Calculated properties

* NbFeRu2 (space group P4/mmm): r2SCAN meta-GGA (remark: metallic, and in good metals electrons carry most of the heat) K/G 2.22, longitudinal wave speed cL 6.11 km/s, shear-wave speed cs 3.24 km/s, average speed of sound 3.62 km/s, Debye temperature 442 K, theoretical minimum κL 1.2 W m⁻¹ K⁻¹
* LiMgHgBi (space group F-43m): r2SCAN meta-GGA K/G 1.88, longitudinal wave speed cL 2.93 km/s, shear-wave speed cs 1.64 km/s, average speed of sound 1.82 km/s, Debye temperature 191 K, theoretical minimum κL 0.43 W m⁻¹ K⁻¹
* SrNiRhCu (space group R3m, #160): r2SCAN meta-GGA (remark: metallic, and in good metals electrons carry most of the heat) K/G 2.38, longitudinal wave speed cL 4.33 km/s, shear-wave speed cs 2.25 km/s, average speed of sound 2.52 km/s, Debye temperature 278 K, theoretical minimum κL 0.67 W m⁻¹ K⁻¹
* CaMg₉Zn₂ (space group I4₁/amd, #141): r2SCAN meta-GGA (remark: metallic, and in good metals electrons carry most of the heat) K/G 1.37, longitudinal wave speed cL 5.78 km/s, shear-wave speed cs 3.51 km/s, average speed of sound 3.88 km/s, Debye temperature 409 K, theoretical minimum κL 0.89 W m⁻¹ K⁻¹
* Fe₅Ni₂Ir (space group I4/mmm, #139): r2SCAN meta-GGA (remark: metallic, and in good metals electrons carry most of the heat) K/G 2.58, longitudinal wave speed cL 5.48 km/s, shear-wave speed cs 2.77 km/s, average speed of sound 3.10 km/s, Debye temperature 402 K, theoretical minimum κL 1.2 W m⁻¹ K⁻¹
* bromine(I) chloride (space group Cmcm, #63): r²SCAN+rVV10 K/G 1.75, longitudinal wave speed cL 2.60 km/s, shear-wave speed cs 1.48 km/s, average speed of sound 1.65 km/s, Debye temperature 161 K, theoretical minimum κL 0.33 W m⁻¹ K⁻¹
* La₂MgSn₉ (space group P4/mmm, #123): r2SCAN meta-GGA (remark: metallic, and in good metals electrons carry most of the heat) K/G 3.86, longitudinal wave speed cL 3.27 km/s, shear-wave speed cs 1.44 km/s, average speed of sound 1.62 km/s, Debye temperature 161 K, theoretical minimum κL 0.38 W m⁻¹ K⁻¹
* Sc2AlSnC (space group P4/mmm): r2SCAN meta-GGA (remark: metallic, and in good metals electrons carry most of the heat) K/G 1.61, longitudinal wave speed cL 6.46 km/s, shear-wave speed cs 3.76 km/s, average speed of sound 4.17 km/s, Debye temperature 483 K, theoretical minimum κL 1.2 W m⁻¹ K⁻¹
* Ca4C3S (space group R3m): r²SCAN+rVV10 (remark: metallic, and in good metals electrons carry most of the heat) K/G 2.52, longitudinal wave speed cL 5.88 km/s, shear-wave speed cs 2.99 km/s, average speed of sound 3.35 km/s, Debye temperature 360 K, theoretical minimum κL 0.86 W m⁻¹ K⁻¹
* ThAl₃ (space group P6₃/mmc, #194): r2SCAN meta-GGA (remark: metallic, and in good metals electrons carry most of the heat) K/G 1.93, longitudinal wave speed cL 4.97 km/s, shear-wave speed cs 2.75 km/s, average speed of sound 3.06 km/s, Debye temperature 329 K, theoretical minimum κL 0.76 W m⁻¹ K⁻¹
* SrAg₂O₄ (space group I4₁/a, #88): r2SCAN meta-GGA K/G 2.50, longitudinal wave speed cL 5.01 km/s, shear-wave speed cs 2.56 km/s, average speed of sound 2.87 km/s, Debye temperature 357 K, theoretical minimum κL 0.98 W m⁻¹ K⁻¹
* LaRh₂Ga₃ (space group P6/mmm, #191): r2SCAN meta-GGA (remark: metallic, and in good metals electrons carry most of the heat) K/G 4.26, longitudinal wave speed cL 4.40 km/s, shear-wave speed cs 1.86 km/s, average speed of sound 2.10 km/s, Debye temperature 239 K, theoretical minimum κL 0.66 W m⁻¹ K⁻¹
* PdCu5Au2 (space group I4/mmm): r2SCAN meta-GGA (remark: metallic, and in good metals electrons carry most of the heat) K/G 2.96, longitudinal wave speed cL 4.37 km/s, shear-wave speed cs 2.11 km/s, average speed of sound 2.37 km/s, Debye temperature 297 K, theoretical minimum κL 0.85 W m⁻¹ K⁻¹
* Zr₂Rh (space group I4/mcm, #140): r2SCAN meta-GGA (remark: metallic, and in good metals electrons carry most of the heat) K/G 14.0, longitudinal wave speed cL 4.09 km/s, shear-wave speed cs 1.04 km/s, average speed of sound 1.19 km/s, Debye temperature 131 K, theoretical minimum κL 0.47 W m⁻¹ K⁻¹ [observed: Debye temperature 212 K (calorimetric)]
* Cs3GeTe3 (space group C2/c): r²SCAN+rVV10 K/G 1.56, longitudinal wave speed cL 2.30 km/s, shear-wave speed cs 1.35 km/s, average speed of sound 1.50 km/s, Debye temperature 127 K, theoretical minimum κL 0.22 W m⁻¹ K⁻¹
* Ca₂Rh₂In (space group Immm, #71): r2SCAN meta-GGA (remark: metallic, and in good metals electrons carry most of the heat) K/G 2.40, longitudinal wave speed cL 4.48 km/s, shear-wave speed cs 2.32 km/s, average speed of sound 2.59 km/s, Debye temperature 276 K, theoretical minimum κL 0.65 W m⁻¹ K⁻¹